r²SCAN predicts that Ta6S in C2/c has an energy above the convex hull of 0.0 meV/atom, a cohesive energy per atom of 7.56 eV per atom, a DOS at the Fermi level of 0.55 per eV per atom, a bare electronic specific heat coefficient γ of 9.10 mJ/(mol K²), a mass density of 15.14 g/cm3 and a formation energy with SOC of -0.332 eV per atom. Experiment gives it a density of 15.18 g/cm³ (X-ray density).
r²SCAN predicts that tetragonal Cu3Mg2Sc in P4/mmm, no. 123 has an energy above the convex hull of 59 meV/atom, a cohesive energy per atom of 3.31 eV per atom, a DOS at the Fermi level of 0.43 per eV per atom, a bare electronic specific heat coefficient γ of 6.12 mJ/(mol K²) and a mass density of 4.96 g/cm3.
r²SCAN gives tetragonal Cu4Zn8Zr in I4/mmm, no. 139 an energy above the convex hull of 0.0 meV/atom, a cohesive energy per atom of 2.73 eV per atom, a DOS at the Fermi level of 0.32 per eV per atom, a bare electronic specific heat coefficient γ of 9.8 mJ/(mol K²) and a mass density of 8.09 g/cm3.
PET-OMAD-S (machine-learned potential) gives trigonal BPt in P-3m1, no. 164 a S(298.15 K) of 49.70 J/(mol K).
r²SCAN predicts that hexagonal Ga2Ni3Yb in P6/mmm, no. 191 has a cohesive energy per atom of 4.12 eV per atom, a DOS at the Fermi level of 0.90 per eV per atom, a bare electronic specific heat coefficient γ of 12.66 mJ/(mol K²), a mass density of 9.26 g/cm3 and a formation energy with SOC of -0.523 eV per atom.
r²SCAN gives cubic Mo3NRh in Pm-3m, no. 221 an energy above the convex hull of 120 meV/atom, a cohesive energy per atom of 5.60 eV per atom, a DOS at the Fermi level of 0.92 per eV per atom, a bare electronic specific heat coefficient γ of 10.85 mJ/(mol K²) and a mass density of 10.01 g/cm3.
r²SCAN gives hexagonal In3IrMg3 in P63/mmc, no. 194 an energy above the convex hull of 20 meV/atom, a cohesive energy per atom of 3.02 eV per atom, a DOS at the Fermi level of 0.41 per eV per atom, a bare electronic specific heat coefficient γ of 6.72 mJ/(mol K²), a mass density of 6.99 g/cm3 and a formation energy with SOC of -0.241 eV per atom.
r²SCAN gives orthorhombic Au6Sn2Zn in Cmmm, no. 65 an energy above the convex hull of 97 meV/atom, a cohesive energy per atom of 3.20 eV per atom, a DOS at the Fermi level of 0.36 per eV per atom, a bare electronic specific heat coefficient γ of 7.74 mJ/(mol K²), a mass density of 13.68 g/cm3 and a formation energy with SOC of -0.022 eV per atom.
r2SCAN+rVV10 gives hexagonal Sb3Tb5 in P63/mcm, no. 193 an energy above the convex hull of 0.0 meV/atom, a DOS at the Fermi level of 0.68 per eV per atom, a bare electronic specific heat coefficient γ of 12.88 mJ/(mol K²), a mass density of 8.82 g/cm3, a net moment of the non-4f electrons of 0.00 μB per formula unit and a formation energy with SOC of -1.133 eV per atom.
r²SCAN gives HfTiN2 in P63/mmc an energy above the convex hull of 51 meV/atom, a cohesive energy per atom of 7.03 eV per atom, a DOS at the Fermi level of 0.03 per eV per atom, a bare electronic specific heat coefficient γ of 0.32 mJ/(mol K²), a mass density of 9.88 g/cm3 and a formation energy with SOC of -1.878 eV per atom.
PBEsol+DMFT gives cubic RhZn in Pm-3m, no. 221 an electronic heat capacity coefficient of 2.514 mJ/(mol K²).
r²SCAN gives Ca5ScMg6 in Immm an energy above the convex hull of 45 meV/atom, a cohesive energy per atom of 2.11 eV per atom, a DOS at the Fermi level of 0.77 per eV per atom, a bare electronic specific heat coefficient γ of 21.7 mJ/(mol K²) and a mass density of 1.82 g/cm3.
GGA-PBEsol predicts that tetragonal BeTe in P42/mnm, no. 136 has a minimum optical phonon frequency ω_min at the Γ point (imaginary modes negative) of 21.22 cm^-1, an isotropically averaged linear thermal expansion coefficient (TEC) at 300 K of 6.336 10⁻⁶/K, an overall Grueneisen parameter (T = 300 K) of 0.698, a Cp at 300 K of 41.62 J/(mol K) and a S(298.15 K) of 54.98 J/(mol K). In experiments on BeTe (zinc blende, F-43m), the linear thermal expansion coefficient is 7.66 10⁻⁶/K (300 K).
r²SCAN gives La2Rh4AgSn3 in P-4m2 an energy above the convex hull of 52 meV/atom, a cohesive energy per atom of 4.91 eV per atom, a DOS at the Fermi level of 0.50 per eV per atom, a bare electronic specific heat coefficient γ of 11.8 mJ/(mol K²), a mass density of 8.93 g/cm3 and a formation energy with SOC of -0.685 eV per atom.
r2SCAN+rVV10 predicts that RbSe6 in C2/c has an energy above the convex hull of 20 meV/atom, a cohesive energy per atom of 2.77 eV per atom, a DOS at the Fermi level of 0.12 per eV per atom, a bare electronic specific heat coefficient γ of 1.96 mJ/(mol K²) and a mass density of 4.62 g/cm3.
r²SCAN predicts that hexagonal Ga3PtSi2Y3 in P-62m, no. 189 has an energy above the convex hull of 102 meV/atom, a cohesive energy per atom of 4.85 eV per atom, a DOS at the Fermi level of 0.41 per eV per atom, a bare electronic specific heat coefficient γ of 8.64 mJ/(mol K²), a mass density of 6.96 g/cm3 and a formation energy with SOC of -0.859 eV per atom.
r²SCAN predicts that tetragonal Ga2HfPd9 in P4/mmm, no. 123 has an energy above the convex hull of 24 meV/atom, a cohesive energy per atom of 4.70 eV per atom, a DOS at the Fermi level of 0.56 per eV per atom, a bare electronic specific heat coefficient γ of 16.0 mJ/(mol K²), a mass density of 11.72 g/cm3 and a formation energy with SOC of -0.616 eV per atom.
PBEsol+DMFT predicts that tetragonal NNbVZr in P4mm, no. 99 has an electronic heat capacity coefficient of 8.396 mJ/(mol K²).
r²SCAN gives Tm2OS2 in P21/c an entropy of lattice vibrations at 50 K of 14.0 J/(mol K), an entropy of lattice vibrations at 100 K of 44.5 J/(mol K), an entropy of lattice vibrations at 200 K of 100.0 J/(mol K), an entropy of lattice vibrations at 298 K of 141.5 J/(mol K), an entropy of lattice vibrations at 600 K of 223.0 J/(mol K) and an entropy of lattice vibrations at 1000 K of 285.0 J/(mol K).
r²SCAN predicts that triclinic BCdLiO3 in P-1, no. 2 has a constant-volume heat capacity (Cv, 50 K) of 17.4 J/(mol K), a constant-volume heat capacity (Cv, 100 K) of 41.4 J/(mol K), a constant-volume heat capacity (Cv, 200 K) of 77.4 J/(mol K), a constant-volume heat capacity (Cv, 298 K) of 99.0 J/(mol K), a constant-volume heat capacity (Cv, 600 K) of 129.6 J/(mol K) and a constant-volume heat capacity (Cv, 1000 K) of 141.0 J/(mol K).
r²SCAN predicts that the Ag3Sb phase has a volumetric change from elements to compound of -6.73 %, an enthalpy of formation of 16.92 kJ/mol and an E_hull (compound itself excluded from the hull) of 16.8 kJ/mol.
r²SCAN predicts that tetragonal AsInPt6 in P4/mmm, no. 123 has an energy above the convex hull of 153 meV/atom, a cohesive energy per atom of 5.12 eV per atom, a DOS at the Fermi level of 0.61 per eV per atom, a bare electronic specific heat coefficient γ of 11.60 mJ/(mol K²), a mass density of 17.77 g/cm3 and a formation energy with SOC of -0.170 eV per atom.
r²SCAN predicts that cubic AuCuMgRh in F-43m, no. 216 has an energy above the convex hull of 40 meV/atom, a cohesive energy per atom of 3.90 eV per atom, a DOS at the Fermi level of 0.22 per eV per atom, a bare electronic specific heat coefficient γ of 2.12 mJ/(mol K²), a mass density of 11.12 g/cm3 and a formation energy with SOC of -0.297 eV per atom.
r²SCAN predicts that half-Heusler RuSbV has an entropy of lattice vibrations at 50 K of 7.2 J/(mol K), an entropy of lattice vibrations at 100 K of 26.4 J/(mol K), an entropy of lattice vibrations at 200 K of 63.6 J/(mol K), an entropy of lattice vibrations at 298 K of 90.0 J/(mol K), an entropy of lattice vibrations at 600 K of 140.1 J/(mol K) and an entropy of lattice vibrations at 1000 K of 177.9 J/(mol K).
PBEsol+DMFT gives tetragonal AsBaRu in P4/nmm, no. 129 an electronic heat capacity coefficient of 5.550 mJ/(mol K²).
r²SCAN gives tetragonal CuNi2Zn5 in I4/mmm, no. 139 an energy above the convex hull of 35 meV/atom, a cohesive energy per atom of 2.73 eV per atom, a DOS at the Fermi level of 0.39 per eV per atom, a bare electronic specific heat coefficient γ of 7.36 mJ/(mol K²) and a mass density of 8.58 g/cm3.
r²SCAN predicts that U3ZrC4 in P2/c has an energy above the convex hull of 24 meV/atom, a cohesive energy per atom of 6.99 eV per atom, a DOS at the Fermi level of 0.70 per eV per atom, a bare electronic specific heat coefficient γ of 13.20 mJ/(mol K²), a mass density of 11.85 g/cm3 and a formation energy with SOC of -0.496 eV per atom.
r²SCAN gives the Fe3Sn phase a volumetric change from elements to compound of -9.97 %, an enthalpy of formation of 12.68 kJ/mol, an E_hull (compound itself excluded from the hull) of 12.68 kJ/mol, a Young's modulus (Y) of 139.000 GPa, a volume modulus of elasticity of 117.9 GPa and a modulus of elasticity in shear of 53.3 GPa.
r2SCAN+rVV10 predicts that amorphous Si61Sr20Al19 oxide (remark: a learned potential made the glass) has a vibrational entropy S_vib at 300 K of 1.98 k_B per atom and a ZPE of 93.7 meV/atom.
GGA-PBEsol gives cubic BSc3Sn in Pm-3m, no. 221 (remark: doubtful: differences from other cells or methods may come from unequal k-meshes, smearings or other settings) an isotropically averaged linear thermal expansion coefficient (TEC) at 300 K of 8.873 10⁻⁶/K, an overall Grueneisen parameter (T = 300 K) of 1.287, a Cp at 300 K of 109.20 J/(mol K) and a S(298.15 K) of 136.80 J/(mol K).
r²SCAN gives rhombohedral CoFe8Y3 in R-3m, no. 166 an energy above the convex hull of 21 meV/atom, a cohesive energy per atom of 4.57 eV per atom, a DOS at the Fermi level of 0.46 per eV per atom, a bare electronic specific heat coefficient γ of 13.1 mJ/(mol K²) and a mass density of 6.84 g/cm3.
PBEsol+DMFT predicts that orthorhombic Mn2N3Sr in Cmcm, no. 63 (under biaxial strain of -1.5% in the (010) plane) has an electronic heat capacity coefficient of 26.850 mJ/(mol K²).